{"compound": "TiRhPdAu", "space_group": "Pmmm", "method": "DFT-r2SCAN", "colour CIELAB (L*)": 86, "colour CIELAB (a*)": -3, "colour CIELAB (b*)": 3, "colour CIELAB (C*)": 4}
{"compound": "ScPaS4", "space_group": "No. 12", "method": "r2SCAN+rVV10", "energy above hull [meV/atom]": 54, "cohesive energy [eV/atom]": 5.80, "density [g/cm³]": 4.47, "formation energy with spin-orbit coupling [eV/atom]": -1.917}
{"compound": "CdAl4As4Se", "space_group": "No. 160", "system": "at 300 K", "method": "DFT-r2SCAN", "lattice thermal conductivity [W/(m K)]": 16, "isotopically pure lattice thermal conductivity [W/(m K)]": 16, "lattice thermal conductivity in 100 nm grains [W/(m K)]": 8.4, "lattice thermal diffusivity [mm²/s]": 10, "isochoric heat capacity [MJ/(m³ K)]": 1.56, "heat capacity weighted anharmonic linewidth percent of frequency": 0.63}
{"compound": "Cu2SeCl2", "space_group": "C2/c", "method": "DFT-r2SCAN", "states at the Fermi level [per eV per atom]": 0.51}
{"compound": "Cs2SnAs2", "space_group": "No. 72", "system": "hole carriers", "method": "HSE06 + SOC", "highest power factor over relaxation time (with a coefficient of at least 100 microvolt per K, 300 K) [×10¹⁰ W/(m K² s)]": 4.1}
{"compound": "Ag4TiTe4", "space_group": "No. 121", "system": "-3% biaxial strain in the (110) plane", "method": "BLYP", "energy relative to the unstrained cell [meV/atom]": 9.630, "mean in-plane stress, positive in tension [GPa]": -1.630}
{"compound": "Na4Ca2TiP4", "space_group": "No. 9", "method": "DFT-r2SCAN", "electrons per atom (filled shells, Ti 3d)": 2.8, "band centre from the valence band top (filled shells, Ti 3d) [eV]": -1.42, "electrons per atom (filled shells, P 3p)": 4.6, "band centre from the valence band top (filled shells, P 3p) [eV]": -1.25}
{"compound": "Sc3FeO", "space_group": "No. 221", "system": "-0.5% biaxial strain in the (111) plane", "method": "PET-OMat-S (machine-learned potential)", "lowest optical phonon at the zone centre (negative if imaginary) [cm⁻¹]": 144.6}
{"compound": "K2CdSnTe4", "space_group": "No. 121", "method": "DFT-r2SCAN", "energy of formation [eV/atom]": -0.79}
{"compound": "Na2SrMnBr8", "space_group": "No. 10", "method": "r2SCAN+U+rVV10", "energy above hull [meV/atom]": 109, "density [g/cm³]": 3.89}
{"compound": "V5S4", "space_group": "No. 87", "method": "DFT-PBEsol", "shear modulus [GPa]": 90, "Young's modulus [GPa]": 226}
{"compound": "YSi5", "space_group": "No. 164", "method": "DFT-r2SCAN", "density [g/cm³]": 3.14, "cohesive energy [eV/atom]": 4.87, "states at Fermi level [per eV per atom]": 0.091}
{"compound": "Sm2ReO5", "space_group": "No. 85", "method": "DFT-r2SCAN", "density [g/cm³]": 8.77, "energy above competing phases [meV/atom]": -27}
{"compound": "Sr2CaPt4Zn3", "space_group": "P-4m2", "method": "DFT-r2SCAN", "permittivity at 633 nm (ε1)": -3.2, "permittivity at 633 nm (ε2)": 15}
{"compound": "MgZnSn2Sb4", "space_group": "No. 82", "method": "DFT (LDA)", "energy of formation [eV/atom]": -0.06}
{"compound": "Pd2InBi", "space_group": "No. 123", "method": "DFT-r2SCAN", "permittivity at 633 nm (ε1)": -0.97, "permittivity at 633 nm (ε2)": 26}
{"compound": "ThMoB4", "space_group": "No. 65", "method": "DFT-r2SCAN", "sizes of spin moments (with spin-orbit coupling, Mo) [μB]": 0.22, "net spin moment (with spin-orbit coupling) [μB per formula unit]": 0.37}
{"compound": "NiPt2Se6", "space_group": "No. 12", "system": "conduction electrons", "method": "HSE06 + SOC", "highest power factor over relaxation time (300 K) [×10¹⁰ W/(m K² s)]": 30, "highest power factor over relaxation time (600 K) [×10¹⁰ W/(m K² s)]": 64, "highest power factor over relaxation time (900 K) [×10¹⁰ W/(m K² s)]": 79}
{"compound": "RbLuS2 (0001)/Ta3N5 (001) interface", "method": "r2SCAN+rVV10", "work of separation [J/m²]": 0.258, "shortest distance across [Å]": 3.25, "interface dipole [eV]": -1.68}
{"compound": "Ca3Sc2ZrAs6", "space_group": "C2/m", "method": "DFT-r2SCAN", "plasma frequency [eV]": 3.23, "rms Fermi velocity [×10⁵ m/s]": 5.12, "resistivity times mean free path [×10⁻¹⁶ Ω m²]": 25.6, "lowest plasma frequency [eV]": 2.50, "highest plasma frequency [eV]": 3.54, "resistivity times mean free path along best axis [×10⁻¹⁶ Ω m²]": 21.3}
{"compound": "MgMo2O5", "space_group": "No. 63", "system": "at 300 K", "method": "r2SCAN+U", "lattice thermal conductivity within one 100 nm grain (a) [W/(m K)]": 5.1, "lattice thermal conductivity within one 100 nm grain (b) [W/(m K)]": 3.7, "lattice thermal conductivity within one 100 nm grain (c) [W/(m K)]": 4.2}
{"compound": "ScTi2ZnN", "space_group": "P4/mmm", "method": "DFT-r2SCAN", "density [g/cm³]": 4.99}
{"compound": "orthorhombic Ca2Ge", "method": "DFT-r2SCAN", "energy of formation [eV/atom]": -0.72}
{"compound": "Bi6HfO8(PO4)2", "space_group": "No. 5", "method": "DFT-HSE06", "electronic permittivity": 4.41, "refractive index": 2.10, "birefringence": 0.123, "reflectance below the gap": 0.126, "electronic polarisability [Å³ per formula unit]": 45.3}